Computed values

Q: What does HSE06 give for Th$_3$PN$_6$ in Cmc2$_1$?
A: The theoretical band gap in one spin channel is 3.68 eV.